First-principles data

We ran DFT-r2SCAN on Ca2IrCuAl (space group Imm2) and found that its reflectivity at 450 nm is 47 %, its reflectivity at 550 nm is 50 %, its reflectivity at 633 nm is 53 % and its reflectivity at 650 nm is 54 %. When orthorhombic Y3Mg2Ir2PdZn (space group Amm2) is calculated with DFT-r2SCAN, the reflectivity at 450 nm is 55 %, the reflectivity at 550 nm is 54 %, the reflectivity at 633 nm is 60 % and the reflectivity at 650 nm is 62 %. When tetragonal CaRh2GaGe (space group I4mm) is calculated with DFT-r2SCAN, the reflectivity at 450 nm is 47 %, the reflectivity at 550 nm is 50 %, the reflectivity at 633 nm is 52 % and the reflectivity at 650 nm is 52 %. We ran DFT-r2SCAN on orthorhombic SrMg2Zn3 (space group Cmcm) and found that its reflectivity at 450 nm is 71 %, its reflectivity at 550 nm is 72 %, its reflectivity at 633 nm is 70 % and its reflectivity at 650 nm is 69 %. We ran DFT-r2SCAN on pyrite-type RhTe2 and found that its reflectivity at 450 nm is 50 %, its reflectivity at 550 nm is 48 %, its reflectivity at 633 nm is 47 % and its reflectivity at 650 nm is 46 %. We ran DFT-r2SCAN on trigonal La3Zn2Ge (space group P-3m1) and found that its reflectivity at 450 nm is 54 %, its reflectivity at 550 nm is 56 %, its reflectivity at 633 nm is 61 % and its reflectivity at 650 nm is 61 %. We ran DFT-r2SCAN on trigonal SrAgAu2Al2 (space group P-3m1) and found that its reflectivity at 450 nm is 50 %, its reflectivity at 550 nm is 62 %, its reflectivity at 633 nm is 68 % and its reflectivity at 650 nm is 69 %. When orthorhombic Ca5Pd (space group Pmma) is calculated with DFT-r2SCAN, the reflectivity at 450 nm is 52 %, the reflectivity at 550 nm is 67 %, the reflectivity at 633 nm is 73 % and the reflectivity at 650 nm is 74 %. We ran DFT-r2SCAN on hexagonal Mg3Al5 (space group P6_3/mmc) and found that its reflectivity at 450 nm is 84 %, its reflectivity at 550 nm is 83 %, its reflectivity at 633 nm is 85 % and its reflectivity at 650 nm is 85 %. We ran DFT-r2SCAN on cubic CrFeSb (space group F-43m) and found that its reflectivity at 450 nm is 47 %, its reflectivity at 550 nm is 42 %, its reflectivity at 633 nm is 41 % and its reflectivity at 650 nm is 40 %. When monoclinic La6GeAs2S3 (space group C2/m) is calculated with r2SCAN+rVV10, the reflectivity at 450 nm is 29 %, the reflectivity at 550 nm is 26 %, the reflectivity at 633 nm is 24 % and the reflectivity at 650 nm is 23 %. When cubic YMgRhPd (space group F-43m) is calculated with DFT-r2SCAN, the reflectivity at 450 nm is 44 %, the reflectivity at 550 nm is 56 %, the reflectivity at 633 nm is 64 % and the reflectivity at 650 nm is 66 %. We ran DFT-r2SCAN on monoclinic RhCu5 (space group C2/m) and found that its reflectivity at 450 nm is 60 %, its reflectivity at 550 nm is 63 %, its reflectivity at 633 nm is 66 % and its reflectivity at 650 nm is 66 %. We ran r2SCAN+rVV10 on hexagonal BaPdSb (space group P-6m2) and found that its reflectivity at 450 nm is 35 %, its reflectivity at 550 nm is 51 %, its reflectivity at 633 nm is 52 % and its reflectivity at 650 nm is 50 %. We ran DFT-r2SCAN on orthorhombic Ni5RuAl6 (space group Cmmm) and found that its reflectivity at 450 nm is 40 %, its reflectivity at 550 nm is 44 %, its reflectivity at 633 nm is 45 % and its reflectivity at 650 nm is 46 %. We ran r2SCAN+rVV10 on orthorhombic HfSe5 (space group Cmcm) and found that its reflectivity at 450 nm is 41 %, its reflectivity at 550 nm is 46 %, its reflectivity at 633 nm is 47 % and its reflectivity at 650 nm is 45 %. We ran DFT-r2SCAN on ScHf3Zr4N8 (space group R-3m) and found that its reflectivity at 450 nm is 76 %, its reflectivity at 550 nm is 90 %, its reflectivity at 633 nm is 93 % and its reflectivity at 650 nm is 93 %. We ran DFT-r2SCAN on cubic Ti2VMo (space group Fm-3m) and found that its reflectivity at 450 nm is 52 %, its reflectivity at 550 nm is 52 %, its reflectivity at 633 nm is 53 % and its reflectivity at 650 nm is 53 %. When tetragonal CuAgAl2 (space group P4/mmm) is calculated with DFT-r2SCAN, the reflectivity at 450 nm is 68 %, the reflectivity at 550 nm is 72 %, the reflectivity at 633 nm is 77 % and the reflectivity at 650 nm is 77 %. We ran DFT-r2SCAN on tetragonal Sr4Tl2N (space group I4_1/amd) and found that its reflectivity at 450 nm is 45 %, its reflectivity at 550 nm is 48 %, its reflectivity at 633 nm is 52 % and its reflectivity at 650 nm is 52 %. When La2RuIr3Sb4 (space group P-4m2) is calculated with DFT-r2SCAN, the reflectivity at 450 nm is 39 %, the reflectivity at 550 nm is 47 %, the reflectivity at 633 nm is 48 % and the reflectivity at 650 nm is 48 %. We ran DFT-r2SCAN on tetragonal BaMg4Pd2 (space group P4_2/mnm) and found that its reflectivity at 450 nm is 59 %, its reflectivity at 550 nm is 63 %, its reflectivity at 633 nm is 66 % and its reflectivity at 650 nm is 67 %. We ran DFT-r2SCAN on Sc4Pd2CuIn (space group R-3m) and found that its reflectivity at 450 nm is 32 %, its reflectivity at 550 nm is 35 %, its reflectivity at 633 nm is 40 % and its reflectivity at 650 nm is 42 %. When hexagonal YBi (space group P6_3/mmc) is calculated with r2SCAN+rVV10, the reflectivity at 450 nm is 43 %, the reflectivity at 550 nm is 40 %, the reflectivity at 633 nm is 40 % and the reflectivity at 650 nm is 39 %. We ran DFT-r2SCAN on tetragonal RuRhPt (space group I4mm) and found that its reflectivity at 450 nm is 75 %, its reflectivity at 550 nm is 77 %, its reflectivity at 633 nm is 79 % and its reflectivity at 650 nm is 79 %. When tetragonal Li4CuZnGa2 (space group P-4m2) is calculated with DFT-r2SCAN, the reflectivity at 450 nm is 14 %, the reflectivity at 550 nm is 86 %, the reflectivity at 633 nm is 91 % and the reflectivity at 650 nm is 91 %. When orthorhombic YPd6Zn5 (space group Cmmm) is calculated with DFT-r2SCAN, the reflectivity at 450 nm is 48 %, the reflectivity at 550 nm is 51 %, the reflectivity at 633 nm is 59 % and the reflectivity at 650 nm is 61 %. When orthorhombic Y3Ga11 (space group Immm) is calculated with DFT-r2SCAN, the reflectivity at 450 nm is 65 %, the reflectivity at 550 nm is 67 %, the reflectivity at 633 nm is 68 % and the reflectivity at 650 nm is 68 %. We ran DFT-r2SCAN on monoclinic Ta10W (space group C2/m) and found that its reflectivity at 450 nm is 43 %, its reflectivity at 550 nm is 40 %, its reflectivity at 633 nm is 46 % and its reflectivity at 650 nm is 51 %. When ScMg2Au8 (space group C2/m) is calculated with DFT-r2SCAN, the reflectivity at 450 nm is 55 %, the reflectivity at 550 nm is 64 %, the reflectivity at 633 nm is 69 % and the reflectivity at 650 nm is 69 %. When orthorhombic Y3ScAu2 (space group Pmc2_1) is calculated with DFT-r2SCAN, the reflectivity at 450 nm is 44 %, the reflectivity at 550 nm is 50 %, the reflectivity at 633 nm is 53 % and the reflectivity at 650 nm is 53 %. When Sc3Rh4Al (space group R-3m) is calculated with DFT-r2SCAN, the reflectivity at 450 nm is 34 %, the reflectivity at 550 nm is 44 %, the reflectivity at 633 nm is 53 % and the reflectivity at 650 nm is 55 %.